{"compound": "Np3InK4Se8", "space_group": "R-3m, No. 166", "method": "r²SCAN+rVV10", "transport spin polarisation [%]": -5}